Computed values

interface of Si0.4375Ge0.5625 with Si0.75Ge0.25 grown on Si0.75Ge0.25(001); HSE06 + spin-orbit coupling; CBO (second layer − the first layer) -0.153 eV; VBO (first layer − the second layer) 0.319 eV; theoretical energy gap of the first layer 0.854 eV; theoretical energy gap of the second layer 1.020 eV
interface of β-Al0.75Ga1.25O3 with β-Al0.5Ga1.5O3 grown on β-Al0.5Ga1.5O3(010); a dielectric-dependent hybrid + spin-orbit coupling; CBO (second layer − the first layer) -0.292 eV; theoretical energy gap of the first layer 5.912 eV; theoretical energy gap of the second layer 5.583 eV
AlSb/In0.1875Al0.3125Ga0.5Sb on GaSb(001); HSE06 + spin-orbit coupling; CBO (second layer − the first layer) -0.178 eV; VBO (first layer − the second layer) -0.369 eV; theoretical energy gap of the first layer 1.456 eV; theoretical energy gap of the second layer 0.909 eV
NaSbO3/PbTi0.25Ge0.75O3 on LSAT(001); a dielectric-dependent hybrid + spin-orbit coupling (remark: this method failed a lab check: barrier for electrons); CBO (second layer − the first layer) 0.950 eV
interface of Al0.0625Ga0.9375As0.0625Sb0.9375 with InAs grown on InAs(001); HSE06 + spin-orbit coupling; CBO (second layer − the first layer) -0.837 eV; VBO (first layer − the second layer) 0.528 eV; theoretical energy gap of the first layer 0.609 eV; theoretical energy gap of the second layer 0.300 eV
interface of AlP0.6875Sb0.3125 with GaAs0.8125P0.1875 grown on GaAs(001); HSE06 + spin-orbit coupling; CBO (second layer − the first layer) 0.140 eV; VBO (first layer − the second layer) -0.105 eV; theoretical energy gap of the first layer 1.424 eV; theoretical energy gap of the second layer 1.459 eV
interface of Al0.0625Ga0.9375As0.125Sb0.875 with AlAs0.3125Sb0.6875 grown on InP(110); HSE06 + spin-orbit coupling; CBO (second layer − the first layer) 0.021 eV; VBO (first layer − the second layer) 0.629 eV; theoretical energy gap of the first layer 0.530 eV; theoretical energy gap of the second layer 1.180 eV
interface of β-Al0.25In0.5Ga1.25O3 with β-AlGaO3 grown on β-Ga2O3(010); a dielectric-dependent hybrid + spin-orbit coupling; CBO (second layer − the first layer) 1.398 eV; theoretical energy gap of the first layer 4.582 eV; theoretical energy gap of the second layer 6.116 eV
interface of In0.75Al0.25As with GaSb grown on GaSb(001); HSE06 + spin-orbit coupling; CBO (second layer − the first layer) 0.573 eV; VBO (first layer − the second layer) -0.615 eV; theoretical energy gap of the first layer 0.631 eV; theoretical energy gap of the second layer 0.589 eV
In0.5625Ga0.4375As/In0.375Al0.125Ga0.5As0.375Sb0.625 on InP(001); HSE06 + spin-orbit coupling; CBO (second layer − the first layer) 0.551 eV; VBO (first layer − the second layer) -0.569 eV; theoretical energy gap of the first layer 0.601 eV; theoretical energy gap of the second layer 0.582 eV
interface of GaSb with Al0.5625Ga0.4375Sb grown on InAs(001); HSE06 + spin-orbit coupling; CBO (second layer − the first layer) 0.364 eV; VBO (first layer − the second layer) 0.249 eV; theoretical energy gap of the first layer 0.610 eV; theoretical energy gap of the second layer 1.224 eV
interface of MgS0.625Te0.375 with MgSe grown on InP(001); HSE06 + spin-orbit coupling; CBO (second layer − the first layer) -0.188 eV; VBO (first layer − the second layer) 0.980 eV; theoretical energy gap of the first layer 2.732 eV; theoretical energy gap of the second layer 3.524 eV
interface of In0.125Al0.1875Ga0.6875Sb with InAs grown on InAs(110); HSE06 + spin-orbit coupling; CBO (second layer − the first layer) -1.067 eV; VBO (first layer − the second layer) 0.617 eV; theoretical energy gap of the first layer 0.749 eV; theoretical energy gap of the second layer 0.300 eV
interface of In0.9375Ga0.0625As with GaSb grown on GaSb(110); HSE06 + spin-orbit coupling; CBO (second layer − the first layer) 0.955 eV; VBO (first layer − the second layer) -0.575 eV; theoretical energy gap of the first layer 0.214 eV; theoretical energy gap of the second layer 0.593 eV
interface of In0.6875Ga0.3125As with In0.75Ga0.25As0.8125P0.1875 grown on InP(001); HSE06 + spin-orbit coupling; CBO (second layer − the first layer) 0.072 eV; VBO (first layer − the second layer) 0.080 eV; theoretical energy gap of the first layer 0.477 eV; theoretical energy gap of the second layer 0.630 eV
interface of PbSnO3 with PbSn0.5Ti0.5O3 grown on PbSn0.5Ti0.5O3(001); a dielectric-dependent hybrid + spin-orbit coupling (remark: this method failed a lab check: barrier for electrons); CBO (second layer − the first layer) 0.477 eV
interface of In0.0625Ga0.9375As0.5625Sb0.4375 with In0.0625Al0.6875Ga0.25As0.5625Sb0.4375 grown on InP(001); HSE06 + spin-orbit coupling; CBO (second layer − the first layer) 0.577 eV; VBO (first layer − the second layer) 0.316 eV; theoretical energy gap of the first layer 0.648 eV; theoretical energy gap of the second layer 1.54 eV
Zn0.1875Cd0.8125Se/Hg0.1875Cd0.3125Mg0.5S0.3125Se0.6875 on InP(001); HSE06 + spin-orbit coupling; CBO (second layer − the first layer) 0.216 eV; VBO (first layer − the second layer) 0.369 eV; theoretical energy gap of the first layer 1.46 eV; theoretical energy gap of the second layer 2.04 eV
interface of In0.5625Al0.25Ga0.1875As with Al0.0625Ga0.9375Sb grown on In0.6Ga0.4As(001); HSE06 + spin-orbit coupling; CBO (second layer − the first layer) 0.666 eV; VBO (first layer − the second layer) -0.926 eV; theoretical energy gap of the first layer 0.954 eV; theoretical energy gap of the second layer 0.694 eV
AlSb/Al0.375Ga0.625Sb on InP0.6875Sb0.3125(001); HSE06 + spin-orbit coupling; CBO (second layer − the first layer) -0.070 eV; VBO (first layer − the second layer) -0.285 eV; theoretical energy gap of the first layer 1.419 eV; theoretical energy gap of the second layer 1.064 eV
interface of In0.5625Al0.4375As0.4375P0.5625 with In0.625Al0.375P grown on GaAs(001); HSE06 + spin-orbit coupling; CBO (second layer − the first layer) 0.009 eV; VBO (first layer − the second layer) 0.275 eV; theoretical energy gap of the first layer 1.901 eV; theoretical energy gap of the second layer 2.185 eV
interface of Al0.8125Ga0.1875Sb with AlSb grown on InAs0.8125Sb0.1875(001); HSE06 + spin-orbit coupling; CBO (second layer − the first layer) 0.016 eV; VBO (first layer − the second layer) 0.097 eV; theoretical energy gap of the first layer 1.423 eV; theoretical energy gap of the second layer 1.536 eV
interface of NaTaO3 with KTaO3 grown on KTaO3(001); a dielectric-dependent hybrid + spin-orbit coupling (remark: this method failed a lab check: barrier for electrons); CBO (second layer − the first layer) -0.330 eV
interface of GaAs with GaP grown on AlP(001); HSE06 + spin-orbit coupling; CBO (second layer − the first layer) 0.00148 eV; VBO (first layer − the second layer) 0.678 eV; theoretical energy gap of the first layer 1.47 eV; theoretical energy gap of the second layer 2.15 eV
interface of Cd0.875Mg0.125Se0.25Te0.75 with InSb grown on InSb(110); HSE06 + spin-orbit coupling (remark: this method failed a lab check: barrier for electrons); CBO (second layer − the first layer) -0.269 eV
interface of Sr0.5Pb0.5Zr0.25Hf0.75O3 with BiScO3 grown on LaInO3(001); a dielectric-dependent hybrid + spin-orbit coupling (remark: this method failed a lab check: barrier for electrons); CBO (second layer − the first layer) -1.077 eV
In0.9375Ga0.0625As0.3125P0.6875/In0.6875Ga0.3125As0.5P0.5 on InP(001); HSE06 + spin-orbit coupling; CBO (second layer − the first layer) -0.0152 eV; VBO (first layer − the second layer) -0.0773 eV; theoretical energy gap of the first layer 1.04 eV; theoretical energy gap of the second layer 0.945 eV
interface of Si0.75Ge0.125Sn0.125 with Si grown on Si(110); HSE06 + spin-orbit coupling; CBO (second layer − the first layer) 0.226 eV; VBO (first layer − the second layer) 0.624 eV; theoretical energy gap of the first layer 0.273 eV; theoretical energy gap of the second layer 1.123 eV
interface of In0.0625Al0.9375N with Al0.5Ga0.5N grown on GaN(0001); HSE06 + spin-orbit coupling; CBO (second layer − the first layer) -0.390 eV; theoretical energy gap of the first layer 4.718 eV; theoretical energy gap of the second layer 4.121 eV
interface of InP with In0.75Ga0.25As0.9375P0.0625 grown on InP(001); HSE06 + spin-orbit coupling; CBO (second layer − the first layer) -0.387 eV; VBO (first layer − the second layer) -0.490 eV; theoretical energy gap of the first layer 1.384 eV; theoretical energy gap of the second layer 0.508 eV
interface of MgSe0.0625Te0.9375 with Hg0.1875Cd0.8125Te grown on CdSe0.1875Te0.8125(110); HSE06 + spin-orbit coupling; CBO (second layer − the first layer) -1.088 eV; VBO (first layer − the second layer) -0.874 eV; theoretical energy gap of the first layer 2.875 eV; theoretical energy gap of the second layer 0.913 eV
interface of GaAs with In0.4375Ga0.5625P grown on GaAs(110); HSE06 + spin-orbit coupling; CBO (second layer − the first layer) 0.173 eV; VBO (first layer − the second layer) 0.464 eV; theoretical energy gap of the first layer 1.30 eV; theoretical energy gap of the second layer 1.94 eV